Nb3W4Mo4 (C2/m) by DFT (r2SCAN) -> E_hull 34 meV per atom, cohesive energy per atom 6.76 eV/atom, electronic DOS g(E_F) 0.44 per eV per atom, bare Sommerfeld coefficient 11.6 mJ/(mol K²), density ρ 12.96 g/cm³, formation energy E_f calculated with spin–orbit coupling (SOC) -0.058 eV/atom
PtV2Te6 (C2/m) by r²SCAN+rVV10 -> E_hull 67 meV per atom, cohesive energy per atom 3.89 eV/atom, electronic DOS g(E_F) 0.61 per eV per atom, bare Sommerfeld coefficient 13.05 mJ/(mol K²), density ρ 7.52 g/cm³, formation energy E_f calculated with spin–orbit coupling (SOC) -0.436 eV/atom
Ti4Nb3Bi (P4/mmm) by DFT (r2SCAN) -> E_hull 55 meV per atom, cohesive energy per atom 5.08 eV/atom, electronic DOS g(E_F) 0.76 per eV per atom, bare Sommerfeld coefficient 14.24 mJ/(mol K²), density ρ 7.69 g/cm³, formation energy E_f calculated with spin–orbit coupling (SOC) -0.021 eV/atom
Mn6FePt (P4/mmm) by DFT (r2SCAN) -> E_hull 45 meV per atom, cohesive energy per atom 3.91 eV/atom, electronic DOS g(E_F) 0.53 per eV per atom, bare Sommerfeld coefficient 10.00 mJ/(mol K²), density ρ 8.59 g/cm³, formation energy E_f calculated with spin–orbit coupling (SOC) -0.191 eV/atom
Ta3Nb4Rh (P4/mmm) by DFT (r2SCAN) -> E_hull 68 meV per atom, cohesive energy per atom 7.01 eV/atom, electronic DOS g(E_F) 0.97 per eV per atom, bare Sommerfeld coefficient 18.40 mJ/(mol K²), density ρ 12.09 g/cm³, formation energy E_f calculated with spin–orbit coupling (SOC) -0.133 eV/atom
Y3PdGa3 (C2/m) by DFT (r2SCAN) -> E_hull 16 meV per atom, cohesive energy per atom 4.39 eV/atom, electronic DOS g(E_F) 0.49 per eV per atom, bare Sommerfeld coefficient 8.05 mJ/(mol K²), density ρ 6.23 g/cm³
Sc2Rh4GaGe (P4/mmm) by DFT (r2SCAN) -> E_hull 24 meV per atom, cohesive energy per atom 5.53 eV/atom, electronic DOS g(E_F) 0.56 per eV per atom, bare Sommerfeld coefficient 10.64 mJ/(mol K²), density ρ 9.02 g/cm³
Cr2SiO6 (Pnnm) by r²SCAN+U -> E_hull 95 meV per atom, electronic DOS g(E_F) 0.07 per eV per atom, bare Sommerfeld coefficient 1.44 mJ/(mol K²), density ρ 4.44 g/cm³
SrPuNi2P2 (P-3m1) by DFT (r2SCAN) -> E_hull 14 meV per atom, cohesive energy per atom 4.57 eV/atom, electronic DOS g(E_F) 0.81 per eV per atom, bare Sommerfeld coefficient 11.52 mJ/(mol K²), density ρ 7.65 g/cm³, formation energy E_f calculated with spin–orbit coupling (SOC) -1.064 eV/atom
Y2NiZn16 (R3m) by DFT (r2SCAN) -> E_hull 25 meV per atom, cohesive energy per atom 2.20 eV/atom, electronic DOS g(E_F) 0.35 per eV per atom, bare Sommerfeld coefficient 16.0 mJ/(mol K²), density ρ 7.36 g/cm³
Hf2MnCo3 (P63/mmc) by DFT (r2SCAN) -> E_hull 99 meV per atom, cohesive energy per atom 5.29 eV/atom, electronic DOS g(E_F) 0.81 per eV per atom, bare Sommerfeld coefficient 11.46 mJ/(mol K²), density ρ 11.61 g/cm³, formation energy E_f calculated with spin–orbit coupling (SOC) -0.269 eV/atom
Ag6Au5In (Immm) by DFT (r2SCAN) -> E_hull 12 meV per atom, cohesive energy per atom 3.16 eV/atom, electronic DOS g(E_F) 0.26 per eV per atom, bare Sommerfeld coefficient 7.4 mJ/(mol K²), density ρ 13.66 g/cm³, formation energy E_f calculated with spin–orbit coupling (SOC) -0.092 eV/atom
Y3Au2In3 (P-62m) by DFT (r2SCAN) -> E_hull 17 meV per atom, cohesive energy per atom 4.09 eV/atom, electronic DOS g(E_F) 0.44 per eV per atom, bare Sommerfeld coefficient 8.32 mJ/(mol K²), density ρ 8.60 g/cm³, formation energy E_f calculated with spin–orbit coupling (SOC) -0.813 eV/atom
Cu5Au5Zn2 (C2/m) by DFT (r2SCAN) -> E_hull 14 meV per atom, cohesive energy per atom 3.40 eV/atom, electronic DOS g(E_F) 0.27 per eV per atom, bare Sommerfeld coefficient 7.7 mJ/(mol K²), density ρ 13.76 g/cm³, formation energy E_f calculated with spin–orbit coupling (SOC) -0.113 eV/atom
La2RhIn (Cmcm) by DFT (r2SCAN) -> E_hull 31 meV per atom, cohesive energy per atom 4.64 eV/atom, electronic DOS g(E_F) 0.70 per eV per atom, bare Sommerfeld coefficient 6.56 mJ/(mol K²), density ρ 7.12 g/cm³
La2GeSe (C2/c) by r²SCAN+rVV10 -> E_hull 1 meV per atom, cohesive energy per atom 5.49 eV/atom, electronic DOS g(E_F) 0.16 per eV per atom, bare Sommerfeld coefficient 1.52 mJ/(mol K²), density ρ 6.02 g/cm³
NiRuSi (Pnma) by DFT (r2SCAN) -> E_hull 0.0 meV per atom, cohesive energy per atom 5.73 eV/atom, electronic DOS g(E_F) 0.66 per eV per atom, bare Sommerfeld coefficient 4.65 mJ/(mol K²), density ρ 8.79 g/cm³
Y2RuPt3Ge4 (P-4m2) by DFT (r2SCAN) -> E_hull 0.0 meV per atom, cohesive energy per atom 5.62 eV/atom, electronic DOS g(E_F) 0.34 per eV per atom, bare Sommerfeld coefficient 8.0 mJ/(mol K²), density ρ 10.59 g/cm³, formation energy E_f calculated with spin–orbit coupling (SOC) -0.901 eV/atom
Gd2OsIrP2O2 (P-4m2) by DFT (r2SCAN) -> E_hull 0.0 meV per atom, cohesive energy per atom 6.58 eV/atom, electronic DOS g(E_F) 0.14 per eV per atom, bare Sommerfeld coefficient 2.64 mJ/(mol K²), density ρ 10.26 g/cm³, formation energy E_f calculated with spin–orbit coupling (SOC) -2.098 eV/atom
MgGa4Al (C2/m) by DFT (r2SCAN) -> E_hull 109 meV per atom, cohesive energy per atom 2.75 eV/atom, electronic DOS g(E_F) 0.34 per eV per atom, bare Sommerfeld coefficient 4.86 mJ/(mol K²), density ρ 5.05 g/cm³
CsUTiTe5 (Pmma) by r²SCAN+rVV10 -> E_hull 0.0 meV per atom, cohesive energy per atom 4.05 eV/atom, electronic DOS g(E_F) 0.29 per eV per atom, bare Sommerfeld coefficient 5.52 mJ/(mol K²), density ρ 6.52 g/cm³, formation energy E_f calculated with spin–orbit coupling (SOC) -1.022 eV/atom
Ca6Sb2ON (Fm-3m) by DFT (r2SCAN) -> E_hull 41 meV per atom, cohesive energy per atom 4.10 eV/atom, electronic DOS g(E_F) 0.22 per eV per atom, bare Sommerfeld coefficient 5.1 mJ/(mol K²), density ρ 3.83 g/cm³, formation energy E_f calculated with spin–orbit coupling (SOC) -1.580 eV/atom
TaNbNi6 (Pmm2) by DFT (r2SCAN) -> E_hull 2 meV per atom, cohesive energy per atom 5.60 eV/atom, electronic DOS g(E_F) 0.61 per eV per atom, bare Sommerfeld coefficient 11.52 mJ/(mol K²), density ρ 10.82 g/cm³, formation energy E_f calculated with spin–orbit coupling (SOC) -0.312 eV/atom
Sc5IrZn4 (P4/mmm) by DFT (r2SCAN) -> E_hull 19 meV per atom, cohesive energy per atom 3.87 eV/atom, electronic DOS g(E_F) 0.68 per eV per atom, bare Sommerfeld coefficient 16.1 mJ/(mol K²), density ρ 6.24 g/cm³, formation energy E_f calculated with spin–orbit coupling (SOC) -0.551 eV/atom
CaHfAu2 (P4/mmm) by DFT (r2SCAN) -> E_hull 89 meV per atom, cohesive energy per atom 4.45 eV/atom, electronic DOS g(E_F) 0.58 per eV per atom, bare Sommerfeld coefficient 5.48 mJ/(mol K²), density ρ 11.77 g/cm³, formation energy E_f calculated with spin–orbit coupling (SOC) -0.661 eV/atom
UPdGa (P-62m) by DFT (r2SCAN) -> E_hull 28 meV per atom, cohesive energy per atom 4.68 eV/atom, electronic DOS g(E_F) 0.99 per eV per atom, bare Sommerfeld coefficient 6.96 mJ/(mol K²), density ρ 11.51 g/cm³, formation energy E_f calculated with spin–orbit coupling (SOC) -0.552 eV/atom
VCoIr2 (P4/mmm) by DFT (r2SCAN) -> E_hull 44 meV per atom, cohesive energy per atom 6.30 eV/atom, electronic DOS g(E_F) 0.58 per eV per atom, bare Sommerfeld coefficient 5.44 mJ/(mol K²), density ρ 15.84 g/cm³, formation energy E_f calculated with spin–orbit coupling (SOC) -0.388 eV/atom
Ti2Ta4C3P3 (C2/c) by DFT (r2SCAN) -> E_hull 0.0 meV per atom, cohesive energy per atom 7.19 eV/atom, electronic DOS g(E_F) 0.23 per eV per atom, bare Sommerfeld coefficient 6.6 mJ/(mol K²), density ρ 9.99 g/cm³, formation energy E_f calculated with spin–orbit coupling (SOC) -0.999 eV/atom
BaSrInGa (Amm2) by DFT (r2SCAN) -> E_hull 71 meV per atom, cohesive energy per atom 2.74 eV/atom, electronic DOS g(E_F) 0.70 per eV per atom, bare Sommerfeld coefficient 6.64 mJ/(mol K²), density ρ 4.72 g/cm³
CuMnTe4 (P2/m) by r²SCAN+rVV10 -> E_hull 38 meV per atom, cohesive energy per atom 3.13 eV/atom, electronic DOS g(E_F) 0.48 per eV per atom, bare Sommerfeld coefficient 6.72 mJ/(mol K²), density ρ 6.67 g/cm³, formation energy E_f calculated with spin–orbit coupling (SOC) -0.193 eV/atom
NiAs-type CrTe by DFT (r2SCAN) -> E_hull 29 meV per atom, cohesive energy per atom 3.25 eV/atom, electronic DOS g(E_F) 0.38 per eV per atom, bare Sommerfeld coefficient 1.78 mJ/(mol K²), density ρ 6.28 g/cm³, formation energy E_f calculated with spin–orbit coupling (SOC) -0.366 eV/atom
Ru2O5 (C2/c) by DFT (r2SCAN) -> E_hull 0.0 meV per atom, cohesive energy per atom 4.86 eV/atom, electronic DOS g(E_F) 0.05 per eV per atom, bare Sommerfeld coefficient 0.91 mJ/(mol K²), density ρ 6.33 g/cm³